Computed values

formula, symmetry, theory, result
SnLiNaF₆, P312, PET-OMat-S (machine-learned potential), cell volume (9 atoms) 115.3 Å³
AlY₂, Pnma, DFT-PBEsol, unit cell volume 307.8 Å³; number of formula units Z 4
LiYAuTl, F-43m, DFT-r2SCAN, conventional cell volume (16 atoms) 323.6 Å³
gamma'-MoC, P6₃/mmc, HISS, unit cell volume 80.64 Å³; number of atoms in the cell 8
HgInNaEu, P4/nmm, PET-OMat-S (machine-learned potential), cell volume (Z = 2) 225.6 Å³
AuCaN, P4₂/mmc, DFT-PBEsol, unit cell volume (6 atoms) 102.5 Å³
SnGe3Si2Sb8, Pm, MACE-MPA-0 (machine-learned potential), unit cell volume (14 atoms) 437.2 Å³
TbNiSn, Pnma, DFT-PBE, volume of the unit cell (Z = 4) 246.7 Å³